Calculated properties

- chalcopyrite copper aluminium diselenide: ensemble Monte Carlo (on r2SCAN's valleys corrected by HSE06) drop in electron drift velocity from its peak to its value at twice the peak field 27 %, peak electron drift velocity 1.89 10⁷ cm/s, applied field needed to bring electrons to 90% of their highest drift velocity 22 kV/cm, electron mobility parallel to the electric field (Monte Carlo) 1200 cm2/V·s, electric field at peak electron drift velocity 30 kV/cm, average electron energy at 100 kV/cm 0.695 eV